BEEF-vdW predicts that monoclinic In2Si2TeS5 (Cm, no. 8) has a harmonic mean of the directional hole effective masses of 0.931 m0 and an energy of mixing ΔE_mix (reference states: InSiTe3 and InSiS3, both in space group P-31m) of 11.92 meV/atom.

DFT-r2SCAN predicts that orthorhombic ScMgZr6 (Amm2, no. 38) has a ΔHf of 0.0 eV/atom.

r2SCAN+rVV10 predicts that Pnma SrGd2O4(001) on Fdd2 Ag2O3(010) has a separation work of 2.25 J m-2, a shortest nearest-neighbour distance across the interface of 1.97 Å and an interfacial dipole of -1.91 eV.

DFT-r2SCAN predicts that LaNiPdSbAs (P4/nmm) has a bare Drude plasma energy of 3.64 eV, a minimum principal-axis bare plasma energy ħω_p,min of 2.68 eV, a lowest plasmon frequency of 14.71 eV, a solar energy absorption of an opaque layer of 47 %, a daylight transmittance of a 10 nm film of 31 % and a spectral extent of optical hyperbolicity of 0.00 eV.

r2SCAN+rVV10 predicts that C11H6AgNO4 (P-1) has a closest O–H contact distance of 1.03 Å, a closest C–H contact distance of 1.08 Å, a closest C–O contact distance of 1.23 Å, a closest C–N contact distance of 1.32 Å, a closest C–C contact distance of 1.37 Å and a closest Ag–N contact distance of 2.28 Å.

r2SCAN+rVV10 predicts that ScBi (P63/mmc) has a volume of 27 Å³ per atom.

DFT-r2SCAN gives BaAu2Zn2 (I4/mmm) an electronic density of states near the Fermi level (within about 0.2 eV) of 0.445 states/eV per atom.

r2SCAN with HSE06 band edges gives interstitial Pb in Pb6B10O21 (P-1) an ε(2+/1+) − Ev of 2.39 eV, an Ec − ε(2+/1+) of 1.97 eV, an ε(1+/0) − Ev of 2.47 eV, an Ec − ε(1+/0) of 1.89 eV, an ε(0/1-) − Ev of 3.01 eV and an Ec − ε(0/1-) of 1.35 eV.